We ran r2SCAN on Al5Ir2Ti (space group I4/mmm, tetragonal) and found that its volume of the unit cell (Z = 2) is 238.2 Å³.
When BaSi2 (space group P6/mmm, hexagonal) is calculated with SevenNet-0 (machine-learned potential), the conventional cell volume is 76.97 Å³ and the number of atoms in the cell is 3.
When zinc-blende ZnS (space group F-43m) is calculated with PET-OMat-S+D3(BJ) (machine-learned potential), the unit-cell volume is 155.7 Å³ and the number of formula units Z is 4.
When 3R-S2Ta (space group R3m, rhombohedral) is calculated with rev-vdW-DF2, the volume of the unit cell (hexagonal axes) is 173.7 Å³ and the number of atoms in the cell is 9.